Calculated properties

CaGeSiO<sub>5</sub> (C2/c), Li-on-Ca substitution
functional: r2SCAN with HSE06 band edges
remark: further charges may be stable
E(0/-1) - E<sub>VBM</sub>: 1.55 eV
E<sub>CBM</sub> - E(0/-1): 4.17 eV

SrZnPF (P4/nmm), Pr on Sr's site
functional: DFT-HSE06
remark: further charges may be stable; 4f levels left out
E(+1/0) - E<sub>VBM</sub>: 1.70 eV
E<sub>CBM</sub> - E(+1/0): 0.02 eV

BaSnF6 (R-3), Ni on Sn's site
functional: DD-RSH-CAM
E(-2/-4) - E<sub>VBM</sub>: 10.17 eV
E<sub>CBM</sub> - E(-2/-4): 1.62 eV

Ba<sub>2</sub>MgBi<sub>2</sub> (Cmc2<sub>1</sub>), vanadium-on-Mg substitution
functional: DFT-HSE06
E(0/-1) - E<sub>VBM</sub>: 0.95 eV
E<sub>CBM</sub> - E(0/-1): 0.00 eV

Sr<sub>2</sub>InNbO<sub>6</sub> (P2<sub>1</sub>/c), La-on-Sr substitution
functional: DFT-HSE06
remark: further charges may be stable
E(+1/0) - E<sub>VBM</sub>: 4.53 eV
E<sub>CBM</sub> - E(+1/0): 0.75 eV

Al<sub>2</sub>BiSb (I-42d), H at an interstitial site
functional: r2SCAN+rVV10 with HSE06 band edges
E(+1/-1) - E<sub>VBM</sub>: 0.33 eV
E<sub>CBM</sub> - E(+1/-1): 0.93 eV

cadmium diarsenide (I4<sub>1</sub>22), S-on-As substitution
functional: r2SCAN+rVV10 with HSE06 band edges
remark: further charges may be stable
E(+1/0) - E<sub>VBM</sub>: 0.92 eV
E<sub>CBM</sub> - E(+1/0): 0.01 eV

Ba<sub>3</sub>Sc<sub>4</sub>O<sub>9</sub> (R-3m), K-on-Ba substitution, 6c (0, 0, 0.42)
functional: DD-RSH-CAM
remark: further charges may be stable
E(0/-1) - E<sub>VBM</sub>: 1.19 eV
E<sub>CBM</sub> - E(0/-1): 4.92 eV

WMoO<sub>6</sub> (Amm2), Cl-on-O substitution, 4e (0.5, 0.24, 0.34)
functional: DFT-HSE06
remark: further charges may be stable
E(+1/0) - E<sub>VBM</sub>: 2.29 eV
E<sub>CBM</sub> - E(+1/0): 0.44 eV

chalcopyrite InAlAs<sub>2</sub>, H at an interstitial site
functional: DFT-HSE06
E(+1/-1) - E<sub>VBM</sub>: 1.06 eV
E<sub>CBM</sub> - E(+1/-1): 0.58 eV

β-Ga2O3 (C2/m), F on O's site next to a vacancy of O
functional: DFT-HSE06
E(+3/+1) - E<sub>VBM</sub>: 2.24 eV
E<sub>CBM</sub> - E(+3/+1): 1.94 eV

strontium lutetium oxide (Pnma), Zr-on-Lu substitution, 4c (0.08, 0.25, 0.89)
functional: DD-RSH-CAM
remark: further charges may be stable
E(+1/0) - E<sub>VBM</sub>: 6.16 eV
E<sub>CBM</sub> - E(+1/0): 0.62 eV

strontium orthogermanate (Fddd), interstitial O
functional: DD-RSH-CAM
E(+2/+1) - E<sub>VBM</sub>: 1.42 eV
E<sub>CBM</sub> - E(+2/+1): 5.89 eV
E(+1/0) - E<sub>VBM</sub>: 2.39 eV
E<sub>CBM</sub> - E(+1/0): 4.92 eV
E(0/-1) - E<sub>VBM</sub>: 4.49 eV
E<sub>CBM</sub> - E(0/-1): 2.82 eV

Sr<sub>2</sub>CaP<sub>2</sub> (Ibam), Li-on-Ca substitution
functional: DD-RSH-CAM
E(+1/-1) - E<sub>VBM</sub>: 0.71 eV
E<sub>CBM</sub> - E(+1/-1): 1.53 eV

amorphous In<sub>40</sub>O<sub>60</sub> (at.%), Mn-on-In substitution, site-averaged
functional: DFT-r2SCAN
remark: the same calculation in HSE06 failed its lab check; a learned potential made the glass
E(+1/0) - E<sub>VBM</sub>: 1.32 eV

Ge(SO<sub>3</sub>)<sub>2</sub> (P2<sub>1</sub>/c), Sb-on-Ge substitution
functional: r2SCAN with HSE06 band edges
E(+1/-1) - E<sub>VBM</sub>: 3.12 eV
E<sub>CBM</sub> - E(+1/-1): 1.95 eV

tin(II) monofluorophosphate (P2<sub>1</sub>/c), antisite F on the O sublattice, 4e (0.24, 0.58, 0.98)
functional: DD-RSH-CAM
E(+1/-1) - E<sub>VBM</sub>: 3.84 eV
E<sub>CBM</sub> - E(+1/-1): 2.04 eV

WMoSe<sub>4</sub> (Cmm2), interstitial Mo
functional: r2SCAN+rVV10 with HSE06 band edges
E(+2/+1) - E<sub>VBM</sub>: 0.28 eV
E<sub>CBM</sub> - E(+2/+1): 1.21 eV
E(+1/0) - E<sub>VBM</sub>: 1.01 eV
E<sub>CBM</sub> - E(+1/0): 0.49 eV
E(0/-1) - E<sub>VBM</sub>: 1.19 eV
E<sub>CBM</sub> - E(0/-1): 0.30 eV

bismuth oxysulfide (Pnnm), S vacancy
functional: DD-RSH-CAM
remark: further charges may be stable
E(+2/+1) - E<sub>VBM</sub>: 1.58 eV
E<sub>CBM</sub> - E(+2/+1): 0.00 eV
E(+1/0) - E<sub>VBM</sub>: 1.58 eV
E<sub>CBM</sub> - E(+1/0): 0.00 eV

cubic dysprosium oxide, Na-on-Dy substitution, Wyckoff site 8a, x = 0, y = 0, z = 0
functional: DD-RSH-CAM
remark: further charges may be stable; 4f levels left out
E(+3/+2) - E<sub>VBM</sub>: 1.02 eV
E<sub>CBM</sub> - E(+3/+2): 5.89 eV
E(+2/-1) - E<sub>VBM</sub>: 2.01 eV
E<sub>CBM</sub> - E(+2/-1): 4.90 eV
E(-1/-2) - E<sub>VBM</sub>: 2.43 eV
E<sub>CBM</sub> - E(-1/-2): 4.48 eV

BaSrO<sub>2</sub> (R-3m), H at an interstitial site
functional: r2SCAN with HSE06 band edges
E(+1/-1) - E<sub>VBM</sub>: 3.14 eV
E<sub>CBM</sub> - E(+1/-1): 0.86 eV

wurtzite beryllium oxide (P6<sub>3</sub>mc), F–F complex (F<sub>O</sub>–F<sub>O</sub>)
functional: DFT-r2SCAN
remark: F_O–F_O(-3) may not be converged; F_O–F_O(-4) may not be converged; the host may rearrange around F_O–F_O(-4)
E(-3/-4) - E<sub>VBM</sub>: 8.02 eV

CuAu-I ordered InGaAs<sub>2</sub>, Be–vacancy complex (Be<sub>Ga</sub>–V<sub>Ga</sub>), ordered arrangement of the alloy atoms
functional: DFT-HSE06
remark: Be_Ga–v_Ga can rearrange into a lower defect
E(-2/-3) - E<sub>VBM</sub>: 0.49 eV
E<sub>CBM</sub> - E(-2/-3): 0.13 eV

C<sub>4</sub>H<sub>6</sub>N<sub>8</sub>S<sub>2</sub> (P2<sub>1</sub>/c), O-on-N substitution, 4e (0.07, 0.72, 0.49)
functional: DFT-HSE06
E(+1/0) - E<sub>VBM</sub>: 0.93 eV
E<sub>CBM</sub> - E(+1/0): 3.63 eV
E(0/-1) - E<sub>VBM</sub>: 2.93 eV
E<sub>CBM</sub> - E(0/-1): 1.63 eV